DFT results

We ran r2SCAN+rVV10 on Cu1 Hf1 In1 S4 (#91) and found that its ΔE_f is -1.12 eV per atom.
We ran r2SCAN on Al2 Ca1 Hf1 O6 (#11) and found that its ΔE_f is -3.44 eV per atom.
We ran PBEsol on As2 Cu3 Y1 (#164) and found that its ΔE_f is -0.50 eV per atom.
When Ag1 Au1 Cu4 (#12) (2/2 superlattice) is calculated with BEEF-vdW (remark: doubtful: it includes the strain energy of another functional's geometry), the ΔE_f is 0.05 eV per atom.
When La4PNS2 (P2/m) is calculated with r2SCAN, the ΔE_f is -2.03 eV per atom.
When Mo1 Ni1 Si7 W3 (#25) is calculated with vdW-DF2 (remark: doubtful: it includes the strain energy of another functional's geometry), the ΔE_f is 0.41 eV per atom.
When wolframite-type magnesium molybdate (#13) is calculated with r2SCANh, the ΔE_f is -2.46 eV per atom. Experimentally, MgMoO4 (C2/m) has a formation enthalpy of -329.9 kcal/mol, or -2.384 eV/atom (298 K).
We ran r2SCAN on Rh1 Sc3 Si3 (#62) and found that its ΔE_f is -1.01 eV per atom.
When Ag2 Cu1 Mo1 (#139) is calculated with r2SCAN, the ΔE_f is 0.71 eV per atom.
We ran r2SCAN on Co1 Si1 Zn1 (#11) and found that its ΔE_f is -0.18 eV per atom.
We ran PBEsol on Ir1 Nb2 Pt1 Si2 (#26) (1/1 superlattice) and found that its ΔE_f is -0.89 eV per atom.
We ran r2SCAN+D3(BJ) on Ga3 N2 P1 (#44) and found that its ΔE_f is -0.46 eV per atom.
When Au1 In8 Mg2 (#123) is calculated with r2SCAN, the ΔE_f is -0.09 eV per atom.
When Ti5 Zn2 (#12) is calculated with PET-OMat-S (machine-learned potential), the ΔE_f is -0.11 eV per atom.
We ran r2SCAN on As1 Sc3 Se1 (#11) and found that its ΔE_f is -1.34 eV per atom.
When Ge3 S3 Se1 Sn3 Te2 (#8) is calculated with LAK (remark: doubtful: it includes the strain energy of another functional's geometry), the ΔE_f is -0.18 eV per atom.